Simulation summary

ZrO₂ with an AlCa overlayer
functional: r2SCAN
remark: a learned potential made the glass
metal work function after separation from the dielectric: 2.83 eV
unrelaxed work of separation: 2.51 J/m^2

alpha-FeSO4 (Cmcm)
functional: r2SCAN+U
rms vibrational amplitude of Fe in the a direction at 298 K: 0.091 Å
r.m.s. amplitude of vibration of iron parallel to the b axis at 298 K: 0.083 Å
Fe c-axis RMS displacement at 298 K: 0.081 Å
rms vibrational amplitude of S in the a direction at 298 K: 0.067 Å
r.m.s. amplitude of vibration of sulfur parallel to the b axis at 298 K: 0.072 Å
S c-axis RMS displacement at 298 K: 0.080 Å

Ca6AuZn5 (Cmmm)
functional: r2SCAN
CIELAB lightness L*: 76
a*: 1
b* coordinate in CIELAB colour space: -1
CIE 1976 a,b chroma: 1

CsCdUBr₆ (#149)
functional: HSE06
calculated Eg (direct): 2.19 eV

Hf(SO₄)₂ (#62)
functional: DD-RSH-CAM with spin-orbit coupling
calculated smallest vertical gap relative to the band gap Eg, both from DD-RSH-CAM: 0.00 eV

ordered Mg₀.₂₅Cd₀.₇₅SeO₃ (#2)
functional: r2SCAN
me* (15° from [10−1]): 1.1 m_e
me* (11° from [101]): 2.0 m_e
effective electron mass at 15° to the b* axis: 4.3 m_e

ScGaMoO₆ (#102)
functional: r2SCAN
Mo 4d orbital occupancy per atom: 3.3
DOS-weighted average of E − E_VBM over occupied Mo 4d states: -4.64 eV
O 2p orbital occupancy per atom: 4.9
DOS-weighted average of E − E_VBM over occupied O 2p states: -2.69 eV

Ag₃TaSe₃S (#160)
functional: r2SCAN+rVV10 shifted to the HSE06 gap
calculated absorption onset relative to the band gap: 0.52 eV
direct absorption edge (α = 10 μm⁻¹): 3.21 eV
direct optical absorption coefficient α at λ = 589 nm: 0.00 per μm
ideal solar cell efficiency η (thickness L = 0.5 μm, direct absorption): 3.5 %

PbZnSe₂ (#8)
functional: r2SCAN
hole conductivity effective mass (directional harmonic mean): 0.446 m_e

InNb₀.₇₅Ta₀.₂₅O₄ (#13), randomly mixed alloy
functional: HSE06
calculated band gap in the presence of spin-orbit coupling: 4.88 eV
calculated Eg (direct): 5.02 eV
calculated band-gap bowing: 0.33 eV

ordered Sn₀.₂₅Ge₀.₅Si₀.₂₅O₂ (#71)
functional: PET-OMAD-S (machine-learned potential)
compression modulus: 219 GPa

Sc₄N₂Se₃(010) surface (#12), 3.7 Å film
functional: LDA
surface ionization potential (IP): 6.27 eV